Bi₃InS₆ in R3m, No. 160 was studied in r²SCAN and r²SCAN+rVV10 (remark: signs depend on the cell's orientation), where its electronic part of the linear electro-optic coefficient r33 equals -0.46 pm/V, its electronic part of the linear electro-optic coefficient r51 equals -0.34 pm/V, its electronic part of the linear electro-optic coefficient r22 equals 0.33 pm/V and its electronic part of the linear electro-optic coefficient r13 equals -0.21 pm/V.